| formula | symmetry | theory | result |
|---|---|---|---|
| In2IrLi | Fm-3m | PBE | volume of the unit cell (Z = 4) 279.4 Å³ |
| Mg3PdAl5 | P-62m | r2SCAN | volume of the unit cell (Z = 1) 159.8 Å³ |
| Co4NbTa | P-6m2 | PBEsol | volume of the unit cell 146.5 Å³; number of formula units Z 2 |
| HfTa3C2 | C2/m | PBEsol | volume of the unit cell 338.0 Å³; number of formula units Z 4 |
| C6H8Al2O4 | P-1 | PET-OMat-S+D3(BJ) (machine-learned potential) | volume of the unit cell (20 atoms) 189.5 Å³ |
| MnAlSb2O8 | Cmmm | r2SCAN | volume of the unit cell (Z = 2) 257.8 Å³; volume per atom 10.74 Å³ |
| AlSb | F-43m | MS-PBEl | volume of the unit cell 240.5 Å³; number of atoms in the cell 8; volume per atom 30.06 Å³ |
| Al6Cu5Rh | Pmmm | MACE-MPA-0 (machine-learned potential) | volume of the unit cell 158.6 Å³; number of atoms in the cell 12 |
| VHf3S8 | R-3m | rev-vdW-DF2 | volume of the unit cell (hexagonal axes, 36 atoms) 769.5 Å³ |
| Ni2AuPtSi2 | P3m1 | LDA | volume of the unit cell (Z = 1) 80.77 Å³; volume per atom 13.46 Å³ |
| Hg4SSe3 | Cm | r2SCAN+SOC | volume of the unit cell 453.7 Å³; number of formula units Z 2; volume per atom 28.36 Å³ |
| WZrBaO6 | P6_322 | r2SCAN | volume of the unit cell 286.0 Å³; number of formula units Z 2 |